compound & symmetry & system & observed & method & result \\
\hline
C$_8$H$_{22}$Al$_2$F$_2$N$_2$O$_8$P$_2$ & P$\bar{1}$ & - & - & r2SCAN+rVV10 & heat capacity at constant volume (50 K) 97 J/(mol K); heat capacity at constant volume (100 K) 202 J/(mol K); heat capacity at constant volume (200 K) 340 J/(mol K); heat capacity at constant volume (298 K) 451 J/(mol K); heat capacity at constant volume (600 K) 708 J/(mol K); heat capacity at constant volume (1000 K) 888 J/(mol K) \\
C49-TiSi$_2$ & - & +2% biaxial (100) strain at constant perpendicular cell length & unstrained TiSi2 (face-centred orthorhombic, Fddd): Sommerfeld coefficient 3.36 mJ/(mol K²) (single crystal, low-temperature heat capacity) & PBEsol+DMFT & electronic heat capacity coefficient 1.899 mJ/(mol K²) \\